Computed values

rhombohedral LiAgPd2F6 [R3]
functional: DFT-r2SCAN
formation enthalpy: -1.68 eV per atom

Pd3Cu3Ga2 [Pmmm]
functional: DFT (LDA)
formation enthalpy: -0.38 eV per atom

ScMn2 Laves phase
functional: rVV10
formation enthalpy: -0.18 eV per atom

LaRu4Sb12 [Im-3]
functional: DFT-r2SCAN
formation enthalpy: -0.41 eV per atom

Ta4Ga2N [Pbam]
functional: DFT-HSE06
remark: doubtful: it includes the strain energy of another functional's geometry
formation enthalpy: -0.56 eV per atom

tetragonal CGe13 [I-4m2]
functional: DFT-HSE06
remark: doubtful: it includes the strain energy of another functional's geometry
formation enthalpy: 0.21 eV per atom

Chevrel-phase PrMo6S8
functional: DFT-r2SCAN
formation enthalpy: -1.08 eV per atom

CoAl2 [Fm-3m]
functional: r²SCAN+rVV10
formation enthalpy: -0.20 eV per atom